First-principles data

BiCu2O2PrS2 in P4mm; r²SCAN; minimum Bi–O interatomic distance 2.27 angstrom; minimum Cu–S interatomic distance 2.34 angstrom; minimum Pr–O interatomic distance 2.39 angstrom